First-principles data

Crystal & Symmetry & Theory & Remark & Result \\
\hline
AgBeAs & P63/mmc & DFT (PBEsol) & - & unit cell volume (Z = 2) 96.79 Å³ \\
KInS2 & R-3m & DFT (r2SCAN) & - & unit cell volume (hexagonal axes) 287.9 Å³; number of formula units Z 3 \\
In2GaPSb2 & I-4m2 & PET-MAD-S 1.6 (machine-learned potential) & - & unit cell volume (12 atoms) 356.3 Å³ \\
rock-salt vanadium monoxide & Fm-3m & DFT (PBE) & - & unit cell volume 74.08 Å³; number of formula units Z 4 \\
Ta3PtSi4 & Pm & MACE-MPA-0 (machine-learned potential) & doubtful: it relaxed to a cell whose proportions differ from the given one's by over 8% & unit cell volume (8 atoms) 122.4 Å³ \\
Ca2AgCuP2 & P-6m2 & PET-MAD-S 1.6 (machine-learned potential) & - & unit cell volume 118.2 Å³; number of formula units Z 1 \\
HfTa2Mn3 & P4/mmm & DFT (PBEsol) & - & unit cell volume (6 atoms) 85.93 Å³ \\
α-TiPt & - & MEAM (force field) & - & unit cell volume (4 atoms) 63.22 Å³ \\
Zr4AuC3 & P63/mmc & DFT (r2SCAN) & - & unit cell volume 240.8 Å³; number of formula units Z 2 \\
delafossite silver indium oxide & - & DFT (PBEsol) & - & unit cell volume (hexagonal axes, Z = 3) 175.9 Å³; volume per atom 14.66 Å³ \\
TaCr2CN2 & Amm2 & MACE-MPA-0 (machine-learned potential) & - & unit cell volume 109.9 Å³; number of formula units Z 2 \\
MoSbBr & P-6m2 & DFT (LDA) & - & unit cell volume (6 atoms) 128.5 Å³ \\